Within HSE06+D3, GaInSSe (space group Pm) is found to have a mean interatomic distance between gallium and its 4 nearest neighbouring atoms of 2.438 Å.